crystal; theory; interface energy [J/m²]
V2B3 on Ge(111); r²SCAN; 1.75
CoSn2 in contact with Ge (001); r²SCAN; 0.72
Au in contact with O-terminated diamond (001); r²SCAN; -0.62
ZrVSi in contact with GaAs (001); r²SCAN; -0.49
Mg on GaAs(001); r²SCAN; -0.124
MoB in contact with In2AsP (001); r²SCAN; 1.57
RhGe in contact with Ge (111); r²SCAN; 0.748
Ni3Sn4 in contact with Ge (110); r²SCAN; 0.72
K in contact with Cd2SeTe (001); r²SCAN; -1.90
CaAl2 in contact with GaN (000-1); r²SCAN; -0.58
YGa2 in contact with InGaP2 (110); r²SCAN; 0.23
ScSb in contact with InGaAs2 (110); r²SCAN; 0.21